Simulation summary

[r2SCAN + SOC] LiNaSe (space group Pnma, orthorhombic), mobile holes (h⁺): S (300 K, doping 1e+18 cm⁻³) = 551 μV/K, S (300 K, doping 1e+19 cm⁻³) = 356 μV/K, S (300 K, doping 1e+20 cm⁻³) = 184 μV/K, S (300 K, doping 1e+21 cm⁻³) = 64 μV/K
[r2SCAN + SOC] BeCdTe2 (space group Pmn2_1, orthorhombic), mobile holes (h⁺): S (300 K, doping 1e+18 cm⁻³) = 410 μV/K, S (300 K, doping 1e+19 cm⁻³) = 225 μV/K, S (300 K, doping 1e+20 cm⁻³) = 98 μV/K, S (300 K, doping 1e+21 cm⁻³) = 24 μV/K